Calculated properties

Rh2WO6 [P42/mnm] / HSE06+SOC / me* (lightest direction): 0.68 m_e / electron effective mass along the heaviest direction: 0.80 m_e / density-of-states mass of conduction electrons: 0.69 m_e / effective density of states in the conduction band at 300 K: 1.5e+19 cm^-3 / effective mass of a hole (m*h): 2.3 m_e / effective mass of holes mh along the lowest-mass direction: 1.8 m_e